Calculated properties

compound	space group	system	method	remark	result
Li5BS4	Pmmn	-	r2SCAN shifted to the HSE06 gap	-	refractive index along the a axis at 589 nm 2.05; refractive index for 589 nm light polarised parallel to the b-axis 2.11; refractive index for 589 nm light polarised parallel to the c-axis 2.04
C14H14Cl2CuN2O	P21	-	r2SCAN+rVV10	-	NN H–O separation 0.98 Å; NN H–C separation 1.08 Å; NN N–C separation 1.33 Å; C–C nearest-neighbor distance 1.36 Å; NN Cu–O separation 1.96 Å; NN H–Cl separation 2.06 Å
Be6Al6C3Se5S4	P-4m2	-	r2SCAN meta-GGA	-	net magnetization 0.00 μB/atom
WFe14Si	Cmmm	-	r2SCAN + SOC	-	total spin magnetisation (μ₀M_spin) 2.10 T
(001)-oriented Ba4Sr2Y3Sb3O18 surface	P1	-	r2SCAN meta-GGA	-	surface energy per unit area 1.14 J/m2
C9H11ClCu2O10	Cmcm	-	r2SCAN+rVV10	-	magnitude of the Cl quadrupole coupling constant 5.43 MHz; max. NQR freq. (Cl) 2.72 MHz
Nb2V5W2	P-1	-	r2SCAN meta-GGA	-	average Bader charge of Nb -0.01 e; average Bader charge of V 0.32 e; average Bader charge of W -0.80 e
CaAl2Se4	Cccm	electrons	r2SCAN + SOC	-	maximum S²σ/τ at 300 K for abs(S) ≥ 100 μV/K 19 ×10¹⁰ W/(m K² s)
NdGeSi	Imma	-	r2SCAN meta-GGA	-	CIELAB lightness L* 81; a* coordinate in CIELAB color space 1; CIELAB b* 4; metric chroma C*ab 4
GeS2	P42/nmc	Sb_{Ge} center, in the growth limit that most favours this defect	r2SCAN+rVV10 with HSE06 band edges	-	defect formation enthalpy with the Fermi energy at midgap 1.36 eV
Cd5HgTe6	P31m	-	r2SCAN+D3(BJ)-ATM	-	formation energy per atom -0.47 eV per atom
Ir7RhNi2	P3m1	-3% [0001] uniaxial strain	r2SCAN meta-GGA	-	energy relative to the unstrained structure 16.33 meV per atom; applied uniaxial stress (σ > 0 for tension) -13.42 GPa
AgAlTeSe	Cc	-	r2SCAN+rVV10	-	bulk-to-shear modulus ratio 3.25; longitudinal sound velocity 3.86 km/s; transverse elastic wave velocity vt 1.80 km/s; average sound speed v_avg 2.03 km/s; Debye temp. 201 K; κL,min 0.46 W/(m K)
La8PSe4S3	R-3m	-	r2SCAN+rVV10	-	T_vis of a 10 nm film 79 %; width of the energy range where the principal components of Re ε differ in sign 0.00 eV; average interband ε₂ between 800 and 2500 nm 17
Cu6Zn6In	Immm	-	r2SCAN meta-GGA	-	In 5p PDOS per atom integrated over occupied states 3.2; In 5p-band center vs. EF (occupied states) -3.57 eV
CaSm2Gd5N8	I4/mmm	neutral N vacancy	r2SCAN meta-GGA	4f moments left out	ΔM_tot per vacancy 2.98 μ_B
ZnAl2Br8	C2/m	-	r2SCAN+rVV10 shifted to the HSE06 gap	-	long-wavelength refractive index 1.84; ε∞ 3.38; n at 589 nm 1.88; long-wavelength refractive-index anisotropy 0.056; 589 nm birefringence 0.061; Vd 32
Ba2US6	P42/nmc	-	r2SCAN+rVV10	elastically unstable	elastic constant C11 105 GPa; elastic constant C12 46.8 GPa; elastic constant C13 22.3 GPa; elastic constant C33 85.1 GPa; elastic constant C44 0.1 GPa; elastic constant C66 34.8 GPa
CaCrP2O7	P21/c	-	HSE06 hybrid DFT	-	maximum magnitude of the atomic-sphere moment μ(Cr) 3.19 μ_B
Pb2PdBr6	P21/c	-	r2SCAN+rVV10	-	electric field gradient Vzz at Pb 7.74 ×10²¹ V/m²; Pb quadrupolar asymmetry parameter ηQ 0.79
Mg2CdZnS4	I-42m	Ce on Cd's site	r2SCAN with HSE06 band edges	further charges may be stable	FWHM at 300 K of the luminescence from electron capture by a centre of charge +2 0.32 eV
Ac	Fm-3m	-	r2SCAN meta-GGA	-	Ac 6d PDOS at EF (states/eV/Ac atom) 1.60; Ac 5f PDOS at EF (states/eV/Ac atom) 0.18
MoSSe/PtSeS vdW heterojunction	-	-	r2SCAN+rVV10	-	binding energy per unit area 16.3 meV/Å²; van der Waals gap 3.42 Å; interface dipole energy -0.145 eV
Nb6CP2	C2/m	(110) surface, 6.3 Å film	r2SCAN meta-GGA	-	density of states within about 0.2 eV of the Fermi energy 0.623 states/eV per atom
monoclinic ZrO2	-	Si_{Zr}-Cl_{O} pair	r2SCAN meta-GGA	some electrons of Si_Zr(-2) may be the host's own	E_bind ((Cl_{O}-Si_{Zr}) (q = -1) from Cl_{O} (q = +1) + Si_{Zr} (q = -2), positive means attraction) 1.44 eV
V5W3O20	P1	-	r2SCAN+U and HSE06	-	ε(0) 15.1
Sr2GaSbS5	Cmc21	-	r2SCAN shifted to the HSE06 gap	-	refractive index along the a axis at 589 nm 2.90; refractive index for 589 nm light polarised parallel to the b-axis 2.66; refractive index for 589 nm light polarised parallel to the c-axis 2.79
Mg3Rh2Ga	Fd-3m	-	r2SCAN meta-GGA	-	average volume per atom 16.7 Å³ per atom
Ca5Co3Si4O16	P-1	-	r2SCAN+U shifted to the HSE06 gap	-	refractive index at 589 nm at 3° to the c axis 1.71; refractive index at 589 nm in a direction 16° from the b axis 1.73; real part of the refractive index at 589 nm with the electric field 17° off the a axis 1.74
Ba2ZrOSe3	Immm	-	r2SCAN+rVV10	has imaginary modes; without LO-TO splitting	highest phonon wavenumber at q = 0 (without LO–TO splitting) 261 cm⁻¹
RbNdMnTe3	Cmcm	-	r2SCAN+rVV10	-	total moment (4f moments not included) 0.00 μB per formula unit
Lu2FeRuC2	Pmmm	-	r2SCAN meta-GGA	-	average volume per atom 15.1 Å³ per atom